Computed values

r2SCAN predicts that orthorhombic AuSc3 [Pnma] has an energy above hull of 30 meV/atom, a cohesive energy of 4.38 eV/atom, a states at Fermi level of 0.25 per eV per atom, an unenhanced Sommerfeld coefficient of 2.40 mJ/(mol K²), a density of 6.27 g/cm³ and a formation energy with spin-orbit coupling of -0.536 eV/atom.

PBEsol+DMFT predicts that rhombohedral ZnCo3Ca2 [R-3m] has an electronic heat capacity coefficient γ of 86.28 mJ/(mol K²).

r2SCAN+rVV10 predicts that Rb2UZr2Se6 [C2/m] has an energy above hull of 18 meV/atom, a cohesive energy of 4.86 eV/atom, a states at Fermi level of 0.36 per eV per atom, an unenhanced Sommerfeld coefficient of 9.5 mJ/(mol K²), a density of 5.33 g/cm³ and a formation energy with spin-orbit coupling of -1.598 eV/atom.

r2SCAN gives monoclinic IrRuV2 [P2_1/m] an energy above hull of 19 meV/atom, a cohesive energy of 6.14 eV/atom, a states at Fermi level of 0.59 per eV per atom, an unenhanced Sommerfeld coefficient of 5.60 mJ/(mol K²), a density of 12.08 g/cm³ and a formation energy with spin-orbit coupling of -0.453 eV/atom.

PBEsol+DMFT gives Co5AlCu [I4mm] (+0.8% biaxial strain in the (001) plane) an electronic heat capacity coefficient γ of 79.03 mJ/(mol K²).

r2SCAN predicts that cubic Sc3MgC [Pm-3m] has a lowest optical phonon at the zone centre (negative if imaginary) of 184.7 cm⁻¹, a mean linear thermal expansion coefficient at 300 K of 7.688 10⁻⁶/K, a mean Grüneisen parameter at 300 K of 1.071, a heat capacity at constant pressure at 300 K of 114.00 J/(mol K) and an entropy at 298.15 K of 127.40 J/(mol K).

r2SCAN+rVV10 gives a-Si16.4Ca10B7.6Al6O54.1N6 (remark: a learned potential made the glass) a vibrational entropy at 300 K of 1.83 k_B per atom and a zero-point energy of 98.4 meV/atom.

PBEsol predicts that cubic AlCuNiW [F-43m] has a lowest optical phonon at the zone centre (negative if imaginary) of 140.1 cm⁻¹, a mean linear thermal expansion coefficient at 300 K of 11.07 10⁻⁶/K, a mean Grüneisen parameter at 300 K of 2.260, a heat capacity at constant pressure at 300 K of 98.16 J/(mol K) and an entropy at 298.15 K of 146.04 J/(mol K).

r2SCAN predicts that orthorhombic TiCu2S4 [Imma] has an energy above hull of 46 meV/atom, a cohesive energy of 4.23 eV/atom, a states at Fermi level of 0.18 per eV per atom, an unenhanced Sommerfeld coefficient of 3.01 mJ/(mol K²) and a density of 4.05 g/cm³.

PET-OMAD-S (machine-learned potential) gives half-Heusler PbPtZr a lowest optical phonon at the zone centre (negative if imaginary) of 142.8 cm⁻¹, a mean linear thermal expansion coefficient at 300 K of 7.782 10⁻⁶/K, a mean Grüneisen parameter at 300 K of 1.671, a heat capacity at constant pressure at 300 K of 72.99 J/(mol K) and an entropy at 298.15 K of 116.70 J/(mol K).

r2SCAN gives Ca2Ir2P [C2/c] an energy above hull of 64 meV/atom, a cohesive energy of 5.21 eV/atom, a states at Fermi level of 0.29 per eV per atom, an unenhanced Sommerfeld coefficient of 3.35 mJ/(mol K²), a density of 8.32 g/cm³ and a formation energy with spin-orbit coupling of -0.837 eV/atom.

PBEsol+DMFT predicts that full-Heusler Mn2TiGe has an electronic heat capacity coefficient γ of 25.660 mJ/(mol K²).